Computed values

Within r²SCAN+U, LiCeF₄ in I4₁/a is found to have a total spin moment of 1.00 μB/formula unit. KAgS in I4/mmm was studied in DFT (PBE), where its total magnetic moment equals 0.00 μB per formula unit. Within r²SCAN+rVV10, NiIBr in P6₃mc is found to have a total magnetic moment per formula unit of 0.00 μB. Within r²SCAN+rVV10, In₂TeS₄ in I4/m is found to have a net moment per formula unit of 0.00 μB. Within r²SCAN+rVV10, ZnBe₄Te₅ in I4̄ is found to have a total magnetic moment of 0.00 μB/formula unit. Within DFT (PBE), PbMgSiO₄ in Cc is found to have a total spin moment per formula unit of 0.00 μB. Within r²SCAN+rVV10, InGa₂Se₃ in Cmcm is found to have a net moment per formula unit of 0.00 μB. Within DFT-LDA, Ta3MoCo2Cu2 in P4mm (remark: another spin order may be lower) is found to have a magnetic moment of 1.03 μB/formula unit. BiSnSe₃ in P2₁/m was studied in r²SCAN+rVV10, where its total magnetic moment equals 0.00 μB/formula unit. Within r2SCAN meta-GGA, ZrOs₃B₂ in P6/mmm is found to have a total spin moment of 0.00 μB per formula unit. KNb₆Se₈ in P3̄ was studied in r2SCAN meta-GGA, where its total magnetic moment equals 0.00 μB per formula unit. Within r²SCAN+U, BaMnGaF₇ in C2/c is found to have a net magnetic moment per f.u. of 0.00 Bohr magnetons.